DFT results

At the DD-RSH-CAM level, the Biᵢ defect in bismuth indium oxide Bi₃InO₆ in R3̄ shows a (+3/+5) level relative to the valence band maximum of 1.43 eV, a (+3/+5) level's depth below the conduction band minimum of 2.58 eV, a (+1/+3) level relative to the valence band maximum of 2.59 eV and a (+1/+3) level's depth below the conduction band minimum of 1.41 eV.
According to HSE06 hybrid DFT, the Si_Ga defect in lanthanum gallium nitride La₂GaN₃ in C2/c has a (0/+1) level relative to the valence band maximum of 2.61 eV and a (0/+1) level's depth below the conduction band minimum of 0.01 eV.
At the HSE06 hybrid DFT level, the Nb_W defect in zinc tungsten oxide ZnWO₄ in P2/c (remark: further charges may be stable) shows a (0/+3) level relative to the valence band maximum of 0.74 eV, a (0/+3) level's depth below the conduction band minimum of 3.65 eV, a (-1/0) level relative to the valence band maximum of 0.77 eV and a (-1/0) level's depth below the conduction band minimum of 3.62 eV.
At the DD-RSH-CAM level, the K_Ba defect in barium gallium oxide Ba₄Ga₂O₇ in P2₁/c (site 4e at 0.25 0.55 0.79) (remark: further charges may be stable) shows a (-1/0) level relative to the valence band maximum of 2.04 eV and a (-1/0) level's depth below the conduction band minimum of 4.53 eV.
According to r2SCAN with HSE06 band edges, the Ba_Bi defect in BaBi₂B₄O₁₀ in P2₁/c (site 4e at 0.27 0.65 0.63) (remark: further charges may be stable) has a (-1/0) level relative to the valence band maximum of 1.24 eV and a (-1/0) level's depth below the conduction band minimum of 3.46 eV.
According to HSE06 hybrid DFT, the Mg_Pr defect in cesium praseodymium sulfide CsPrS₂ in R3̄m (remark: 4f levels left out) has a (+1/+3) level relative to the valence band maximum of 0.74 eV, a (+1/+3) level's depth below the conduction band minimum of 2.26 eV, a (-1/+1) level relative to the valence band maximum of 0.98 eV and a (-1/+1) level's depth below the conduction band minimum of 2.02 eV.
According to r2SCAN meta-GGA, a Ga_Si-Si_C pair in 4H-SiC (remark: Ga_Si–Si_C(+1) can rearrange into a lower defect; Ga_Si–Si_C can rearrange into a lower defect) has a (0/+1) level relative to the valence band maximum of 0.29 eV.
According to HSE06 hybrid DFT, F on O's site next to Ti on Hf's site in HfSiO4 in I41/amd has a (0/+1) level relative to the valence band maximum of 3.25 eV, a (0/+1) level's depth below the conduction band minimum of 3.99 eV, a (-1/0) level relative to the valence band maximum of 5.83 eV, a (-1/0) level's depth below the conduction band minimum of 1.41 eV, a (-3/-1) level relative to the valence band maximum of 6.63 eV and a (-3/-1) level's depth below the conduction band minimum of 0.61 eV.